| Crystal | Symmetry | Theory | Result |
|---|---|---|---|
| Ni₂Cd₃Si | Fd3̄m | r²SCAN | cell volume V 1450 Å³; number of atoms in the cell 96 |
| Cs2AgInCl6 double perovskite | Fm-3m | rVV10 | cell volume V (40 atoms) 1171 Å³ |
| MgCd₄SSe₄ | R3m | GGA-PBEsol | cell volume V (hexagonal axes, 30 atoms) 813.3 Å³; volume per atom 27.11 Å³ |
| TiAgAl₂ | P4/mmm | GGA-PBEsol | cell volume V (Z = 1) 63.33 Å³ |
| L12 Pd₃Sn | Pm3̄m | HSEsol | cell volume V 61.88 Å³; number of formula units Z 1 |
| rock salt GaSb | - | rev-vdW-DF2 | cell volume V (Z = 4) 192.0 Å³ |
| La₃HfBi₅ | P6₃/mcm | r²SCAN | cell volume V 552.8 Å³; number of formula units Z 2 |
| Pd₅Cu₂Sb | I4/mmm | r²SCAN | cell volume V 235.4 Å³; number of atoms in the cell 16 |
| MgGa2Se4 | Fd-3m | AM05 | cell volume V 1279 Å³; number of formula units Z 8; volume per atom 22.84 Å³ |
| BeZn₂Se₃ | Imm2 | r²SCAN | cell volume V (12 atoms) 249.0 Å³; volume per atom 20.75 Å³ |
| Ca₂MnVO₆ | P1̄ | r2SCAN+U | cell volume V 217.2 Å³; number of atoms in the cell 20 |
| BaCuN | C2/c | GGA-PBEsol | cell volume V (Z = 12) 718.2 Å³; volume per atom 19.95 Å³ |